Na$_5$HgF$_8$ [I$\bar{4}$] was studied in r²SCAN, where its first-neighbor distance r(Hg–F) equals 2.13 angstrom and its first-neighbor distance r(Na–F) equals 2.24 angstrom.
Within r2SCAN+rVV10, monoclinic YbYCl₆ [C2, #5] is found to have an energy above hull (E$_{hull}$) of 15 meV/atom, a cohesive energy of 4.35 eV per atom, a volumetric mass density of 3.38 g/cm³ and a formation energy E$_f$ calculated with spin–orbit coupling (SOC) of -2.551 eV per atom.